tetragonal PtS / DFT (PBEsol) / orientation-averaged linear thermal expansion coefficient α_L(300 K) 3.353 ×10⁻⁶ K⁻¹ / macroscopic Grüneisen parameter at 300 K 0.713 / C_p at 300 K 43.16 J/(mol K) / entropy (298.15 K) 56.32 J/(mol K); vs expt.: heat capacity = 10.37 cal/(mol K) (298 K), standard entropy = 55.06 J/(mol K) (298 K)
ordered Ti2CoAl1.5Ga1.5 (I4/mmm) / PBEsol+DMFT / Sommerfeld coefficient γ 18.300 mJ/(mol K²)
In2Ni8As (P4/mmm) / r2SCAN meta-GGA / E_hull 33 meV/atom / cohesive energy 4.20 eV atom⁻¹ / total density of states (TDOS) at E_F 0.63 per eV per atom / Sommerfeld constant without mass enhancement 16.4 mJ/(mol K²) / mass density 9.18 g/cm3
GaIn2Au4Sr2 (I4/mmm) / r2SCAN meta-GGA / E_hull 127 meV/atom / cohesive energy 3.31 eV atom⁻¹ / total density of states (TDOS) at E_F 0.35 per eV per atom / Sommerfeld constant without mass enhancement 7.29 mJ/(mol K²) / mass density 9.64 g/cm3 / formation energy per atom including spin-orbit coupling -0.535 eV atom⁻¹
SnNi5Se2 (I4/mmm) / PBEsol+DMFT / Sommerfeld coefficient γ 14.672 mJ/(mol K²)
Y2Sb (I4/mmm) / r2SCAN+rVV10 / E_hull 30 meV/atom / cohesive energy 4.79 eV atom⁻¹ / total density of states (TDOS) at E_F 0.83 per eV per atom / Sommerfeld constant without mass enhancement 5.85 mJ/(mol K²) / mass density 5.95 g/cm3 / formation energy per atom including spin-orbit coupling -0.963 eV atom⁻¹
Pd7Hf (I4/mmm) / r2SCAN meta-GGA / E_hull 9 meV/atom / cohesive energy 4.87 eV atom⁻¹ / total density of states (TDOS) at E_F 0.73 per eV per atom / Sommerfeld constant without mass enhancement 13.76 mJ/(mol K²) / mass density 12.45 g/cm3 / formation energy per atom including spin-orbit coupling -0.489 eV atom⁻¹
SnGa6Zn (P4/mmm) / r2SCAN meta-GGA / E_hull 171 meV/atom / cohesive energy 2.55 eV atom⁻¹ / total density of states (TDOS) at E_F 0.42 per eV per atom / Sommerfeld constant without mass enhancement 7.84 mJ/(mol K²) / mass density 6.66 g/cm3 / formation energy per atom including spin-orbit coupling 0.173 eV atom⁻¹